Simulation summary

We ran DFT-LDA on ordered ZnSe₀.₂Te₀.₈ (Cm) (under uniaxial strain of +3% in the [001] direction, other dimensions fixed) and found that its hole mass (harmonic mean over directions) is 0.179 m_e, its energy relative to the unstrained cell is 7.213 meV/atom and its uniaxial stress, positive in tension is 2.843 GPa.

When C₇H₁₀Cl₂F₆N₃O₄P₃ (P2₁) is calculated with r²SCAN+rVV10, the mean Bader basin volume (C) is 6.6 Å³, the mean Bader basin volume (H) is 6.1 Å³, the mean Bader basin volume (P) is 3.6 Å³, the mean Bader basin volume (O) is 14.5 Å³, the mean Bader basin volume (N) is 18.1 Å³ and the mean Bader basin volume (Cl) is 30.9 Å³.

When YCo4Al8 (I4/mmm) is calculated with r2SCAN meta-GGA, the absorption of a small sphere in water (400 to 700 nm) is 14 μm²/μm³ and the absorption of a small sphere in water (700 to 1350 nm) is 5.7 μm²/μm³.

When ordered Mg₀.₅Zn₀.₅InNS (Pca2₁) is calculated with HSE06 hybrid DFT, the calculated least direct gap is 1.63 eV and the calculated band gap with spin-orbit coupling is 1.62 eV.

We ran vdW-DF-cx on CaZnW₂O₈ (I4̄) and found that its mean electron effective mass is 1.00 electron masses.

We ran r²SCAN + SOC on CoIr (P6̄m2) and found that its orbital moments (spins along c, Co) is 0.112 μB.

We ran r2SCAN meta-GGA on La₃Ag₂In (P4/mmm) and found that its bulk modulus is 53 GPa.

We ran r²SCAN+rVV10 on CsAgSiTe₃ (P2₁3) and found that its net magnetic moment is 0.00 μB per atom.

We ran r²SCAN + SOC on LaCo₂SnSb (P4/nmm) and found that its orbital moments (spins along c, La) is 0.000 μB.

We ran r2SCAN meta-GGA on ordered ScMg₀.₅Zn₀.₅Rh₂ (R3̄m) and found that its elastic constant (C11) is 245 GPa, its elastic constant (C12) is 110 GPa, its elastic constant (C13) is 104 GPa, its elastic constant (C33) is 248 GPa, its elastic constant (C44) is 63.9 GPa and its elastic constant (C14) is -6.0 GPa.

We ran r²SCAN + SOC on p-type carriers in CaZrN₂ (R3̄m) (remark: The undoped crystal's own electrons and holes change the coefficient by 10 μV/K or more up to 10¹⁸ per cm³ at 900 K, and the second set's often at heavier doping and lower temperature too. Those values hang on the gap, and on giving electrons and holes the same relaxation time. r2SCAN usually makes a gap too narrow. HSE06 gives these bands a gap of 1.38 eV) and found that its Seebeck coefficient at 300 K (doping 1e+18 per cm³) is 467 μV/K, its Seebeck coefficient at 300 K (doping 1e+19 per cm³) is 276 μV/K, its Seebeck coefficient at 300 K (doping 1e+20 per cm³) is 115 μV/K and its Seebeck coefficient at 300 K (doping 1e+21 per cm³) is 37 μV/K.

We ran HSE06+D3 on Mo2SSe2Te (Pm) (-1% biaxial strain in the (001) plane) and found that its longest distance from Se to its first shell of neighbours is 2.511 Å and its strain normal to the (001) plane is 0.584 %.

We ran r2SCAN meta-GGA on Sc5Zn2Bi (I4/mcm) and found that its colour CIELAB (L*) is 71, its colour CIELAB (a*) is 3, its colour CIELAB (b*) is 3 and its colour CIELAB (C*) is 4.

We ran TASK on ordered PbSnSeS₀.₅Te₀.₅ (Amm2) and found that its hole mass (harmonic mean over directions) is 0.167 m_e.

We ran r²SCAN+rVV10 on LaPdSb2 (P4/nmm) and found that its interband ε2 (0.5 eV) is 82, its interband ε2 (0.75 eV) is 45, its interband ε2 (1 eV) is 32, its interband ε2 (1.25 eV) is 16, its interband ε2 (1.5 eV) is 12 and its interband ε2 (2 eV) is 9.6.

We ran r2SCAN meta-GGA on spinel CuCo₂S₄ and found that its absorption of a small sphere in water (400 to 700 nm) is 15 μm²/μm³ and its absorption of a small sphere in water (700 to 1350 nm) is 4.7 μm²/μm³.

We ran r2SCAN meta-GGA on the Al_{Si}-Al_{Si} associate in 4H-SiC and found that its binding energy (positive if they attract) (Al_Si(-1) + Al_Si(-1) → Al_Si–Al_Si(-2)) is -0.49 eV.

We ran r2SCAN meta-GGA on Sr2Ni3 (Cmce) and found that its electrons per atom (filled shells, Ni 3d) is 9.0 and its band centre from the Fermi level (filled shells, Ni 3d) is -1.49 eV.

When an O_{P} center in Au₃SnP₇ (P2₁/m) (4f position, fractional coordinates 0.28, 0.09, 0.2) is calculated with r²SCAN with HSE06 band edges, the transition level above valence band (+1/-1) is 0.26 eV and the transition level below conduction band (+1/-1) is 0.21 eV.

When NiN2S2 (C2/m) is calculated with r²SCAN+rVV10, the volume is 18.0 Å³ per atom.

When quartz-type GaAsO₄ is calculated with r2SCAN meta-GGA, the field gradient Vzz (Ga) is -2.13 ×10²¹ V/m², the field gradient's asymmetry (Ga) is 0.84, the quadrupole coupling size (Ga) is 8.83 MHz, the highest NQR line (Ga) is 4.91 MHz, the field gradient Vzz (As) is -1.08 ×10²¹ V/m² and the field gradient's asymmetry (As) is 0.70.

We ran PBEsol+DMFT on Rb2AgNiF6 (Fm-3m) and found that its largest lasting moment of a d shell in the paramagnet is 1.775 μB and its largest instantaneous moment of a d shell is 1.870 μB.

When Y₆Sb₃TeSe₂ (C2/m) is calculated with r²SCAN+rVV10, the absorption of a small sphere in water (400 to 700 nm) is 12 μm²/μm³ and the absorption of a small sphere in water (700 to 1350 nm) is 18 μm²/μm³.

When InGeP (P3m1) is calculated with OFR2 (remark: doubtful: it includes the strain energy of another functional's geometry), the formation energy is -0.18 eV per atom.

When BaYSe₂F (P4/mmm) is calculated with r2SCAN meta-GGA, the mean electron effective mass is 0.35 electron masses.

When Cs₅As₂Br₁₂ (R3̄m) is calculated with r²SCAN+rVV10, the band centre from the Fermi level (filled shells, Br 4p) is -1.69 eV.

When Ga₃PAs₂ (Imm2) is calculated with GFN1-xTB (tight binding), the volume is 23.5 Å³ per atom.

We ran r2SCAN meta-GGA on ordered ZnTe₀.₅S₀.₅ (Cm) and found that its bulk modulus is 61 GPa.

We ran r²SCAN+D3(BJ) on In2AlP2As (P3m1) and found that its calculated smallest direct gap is 1.449 eV.

When CsKAuP (P2₁/m) (at p = 2 GPa) is calculated with HSE06 hybrid DFT, the calculated band gap is 1.38 eV.

We ran r²SCAN+rVV10 on NbSn₂Bi (C2/m) and found that its formation energy is -0.05 eV per atom.

We ran r²SCAN+rVV10 on BaInGe₂S₆ (C2/c) and found that its field gradient Vzz (Ba) is 9.13 ×10²¹ V/m², its field gradient's asymmetry (Ba) is 0.42, its quadrupole coupling size (Ba) is 52.1 MHz, its highest NQR line (Ba) is 26.8 MHz, its field gradient Vzz (In) is -4.39 ×10²¹ V/m² and its field gradient's asymmetry (In) is 0.56.